DFT results

When Y2ScInN4 (space group Cmmm) (under 5 GPa pressure) is calculated with r²SCAN, the distance from yttrium to the furthest atom in its first coordination sphere is 2.361 Å and the dilatation ΔV/V is -2.619 %.

We ran GGA-PBEsol on In3Ga2P2Sb3 (space group C2) and found that its minimum optical phonon frequency ω_min at the Γ point (imaginary modes negative) is 56.95 cm^-1.